PET-OMat-S (machine-learned potential) predicts that VWN₂ in P3m1 has a cell volume V of 45.65 Å³, a number of atoms in the cell of 4 and a volume per atom of 11.41 Å³.

MACE-MPA-0 (machine-learned potential) predicts that Ta6O in C2/m has a unit-cell volume (14 atoms) of 233.5 Å³.

r²SCAN gives VTiC₂ in P4/mmm a cell volume V of 37.90 Å³, a number of atoms in the cell of 4 and a volume per atom of 9.476 Å³.

r²SCAN predicts that Mo₂V₃Zr₂ in R-3m has a conventional cell volume (hexagonal axes, Z = 3) of 341.6 Å³.